First-principles data

| compound | space group | theory | remark | result |
|---|---|---|---|---|
| tetragonal NbLaSi₃ | I4mm | r2SCAN meta-GGA | - | magnetic moment per formula unit 0.00 μB |
| cubic BiAgBa₂ | Fm3̄m | r2SCAN meta-GGA | - | total magnetic moment 0.00 μB per formula unit |
| orthorhombic Al₄CoLa | Pmma | r2SCAN meta-GGA | - | total spin moment 0.00 μB/formula unit |
| trigonal CoCeLi₂H₈ | P3̄m1 | r2SCAN meta-GGA | - | total moment μ_tot 1.00 μB per formula unit |
| tetragonal MnNb₂ | I4/mcm | PBEsol+SOC | - | total magnetic moment 0.84 μB per formula unit |
| monoclinic VAs₃O₉ | Cc | PBE+U | - | magnetic moment per formula unit 0.00 μB |
| monoclinic SnTiZr₂O₈ | P2 | r2SCAN meta-GGA | - | net moment 0.00 μB/formula unit |
| orthorhombic Pd₂CoMn | Pmmm | DFT (PBE) | another spin order may be lower | total spin moment per formula unit 6.35 μB |
| antiperovskite PbYb₃O | - | r2SCAN+rVV10 | - | magnetic moment 0.00 μB/formula unit |
| hexagonal Pt₃La₇ | P6₃mc | r2SCAN meta-GGA | - | net magnetic moment 0.00 μB/formula unit |
| tetragonal PbSbO₂I | I4mm | optB86b-vdW | - | magnetic moment per formula unit 0.00 μB |
| tetragonal Co₂ThGe₂ | I4/mmm | r2SCAN meta-GGA | - | magnetic moment 1.77 μB per formula unit |
| orthorhombic BaLi₂As | Pmmn | r2SCAN+rVV10 | - | total magnetic moment 0.00 μB/formula unit |
| Fe3SnTe2 | P63/mmc | rVV10 | another spin order may be lower | total spin moment 6.55 μB/formula unit |
| hexagonal Ti₃LiNa₂As₃ | P6₃/mcm | r2SCAN meta-GGA | - | magnetic moment 0.00 μB per formula unit |
| tetragonal GaPd₂ | I4/mmm | r2SCAN meta-GGA | - | magnetic moment 0.00 μB/formula unit |